[r²SCAN] MnPaGe2O8 (space group I-4m2): Curie temperature = 80 K, magnetic ordering temperature in the mean-field approximation = 112 K, paramagnetic Curie–Weiss temperature = 112 K, magnon bandwidth W = 27 meV
[r2SCAN+rVV10] wurtzite InAs (space group P63mc), at 600 K: wavenumber below which vibrational modes carry 50% of the heat current = 34 cm^-1, wavenumber below which vibrational modes carry 90% of the heat current = 81 cm^-1
[GGA-PBEsol] MgAlInS2Te2 (space group C2): formation enthalpy = -0.72 eV/atom
[HSE06+SOC] In0.1875Al0.8125Sb/AlSb on In0.3125Al0.6875Sb(001): CBO (AlSb relative to In0.1875Al0.8125Sb) = -0.125 eV, VBO (In0.1875Al0.8125Sb relative to AlSb) = 0.048 eV, calculated bandgap of In0.1875Al0.8125Sb = 1.401 eV, calculated bandgap of AlSb = 1.325 eV
[r²SCAN] Ca4GeN4 (space group P21/c): Ge-site V_zz = 3.67 ×10²¹ V/m², η_Q(Ge) = 0.80, absolute value of the nuclear quadrupole coupling constant of germanium = 17.4 MHz, highest pure quadrupole resonance frequency of germanium = 2.74 MHz
[r2SCAN+SOC] NbCoSi (space group Pnma) (remark: The undoped crystal's own electrons and holes change the coefficient by 10 μV/K or more up to 10²¹ per cm³ at 300 K, up to 10²¹ at 600 K and up to 10²¹ at 900 K, and the second set's often at heavier doping and lower temperature too. Those values, of which some even have their sign reversed, hang on the overlap, and on giving electrons and holes the same relaxation time): intrinsic Seebeck coefficient at 300 K = 9 μV K⁻¹, intrinsic Seebeck coefficient at 600 K = 3 μV K⁻¹, intrinsic Seebeck coefficient at 900 K = -2 μV K⁻¹
[r²SCAN] In4BAs3Sb2 (space group R3m), biaxial ε_∥ = +0.5%, (11-20) plane: energy difference ΔE with respect to the unstrained lattice = 0.368 meV atom⁻¹, half-trace of the in-plane stress tensor (compression negative) = 0.525 GPa
[r²SCAN] FeCu3Zn4 (space group P4/mmm): total magnetic moment per atom = 0.00 μ_B/atom
[r²SCAN] Ca2Ce3PuN6 (space group C2/m): nearest-neighbour bond length d(Ce–N) = 2.43 Å, nearest-neighbour bond length d(Pu–N) = 2.46 Å, nearest-neighbour bond length d(Ca–N) = 2.60 Å
[r2SCAN shifted to the HSE06 gap] Sr2YTaO6 (space group C2/m): refractive index at 589 nm for light polarized along b = 1.98, 589 nm refractive index along an indicatrix axis inclined at 18° to a = 1.99, RI at 589 nm (17° from the c axis) = 2.00
[r²SCAN] Y3MgC (space group Pm-3m): D(E_F) = 0.41 per eV per atom
[r²SCAN] Ca2BiTaO6 (space group P21/m): distance to the convex hull = 108 meV atom⁻¹, energy of cohesion = 5.86 eV/atom, ρ_calc = 6.90 g cm⁻³, formation enthalpy with spin-orbit coupling = -2.669 eV/atom